Computed values

With PBEsol+DMFT, we obtain for Sc3RhIr2Ge3 [Amm2, #38] a Sommerfeld constant of 7.632 mJ/(mol K²).